DFT results

* SnH4 (stannane) (C2/c, No. 15): r²SCAN+rVV10 effective mass of electrons at an angle of 2° to the crystallographic a axis 0.43 mₑ, effective mass of electrons along the crystallographic b axis 0.54 mₑ, electron m* at 2° relative to the a–b plane normal 0.75 mₑ